V$_{3}$Co$_{3}$Ni$_{2}$Pt$_{4}$ in I-4m2, #119 by r2SCAN => total magnetic moment 4.87 μB/formula unit
Cd$_{2}$TeSe in P-4m2, #115 by r2SCAN+rVV10 => total spin moment per formula unit 0.00 μB
MgV$_{2}$S$_{4}$ in Fd-3m, #227 by r2SCAN+rVV10 (remark: the magnetic order is undecided) => magnetic moment 4.00 μB/formula unit
lanthanum fluoride in P6$_{3}$/mmc, #194 by PBE0 => magnetic moment 0.00 μB per formula unit
LiAc2Si2O7 in P-421m by r2SCAN => net magnetic moment 0.90 μB/formula unit
Cs2Zr9C6Bi2Te2 in R-3 by PBEsol => net magnetisation per formula unit 0.00 μ_B
half-Heusler ErNiSb in F-43m by r2SCAN (remark: other calculations of this phase find no net moment) => net moment 2.99 μB/formula unit
dicobalt boride in I4/mcm, #140 by AM05 => net magnetisation per formula unit 1.78 μ_B
CsOs$_{8}$Si$_{6}$As$_{2}$ in P4/mmm, #123 by r2SCAN => magnetic moment 0.00 μB per formula unit
Li$_{2}$Ti$_{3}$Bi$_{4}$ in P6$_{3}$/mcm, #193 by r2SCAN+rVV10 (remark: the magnetic order is undecided) => total spin moment per formula unit 3.14 μB
NiBr$_{3}$ in R-3, #148 by r2SCAN+U+rVV10 => total magnetic moment 1.0 μB/formula unit
RuCoPtNi in Pmmm, #47 by PBE (remark: another spin order may be lower) => magnetic moment 3.32 μB per formula unit
Cs6Au2I2Br in C2/m by r2SCAN+rVV10 => total spin moment 1.0 μB per formula unit
La4FeSb2Se10 in Pbcm by B3LYP (remark: in its own antiferromagnetic order) => total magnetization 0.00 μB per formula unit
CoPd in R-3m, #166 by r2SCAN => total magnetic moment 2.22 μB per formula unit
Hf2NbTe2 in I4/mmm by vdW-DF3-opt2 => total spin moment per formula unit 0.00 μB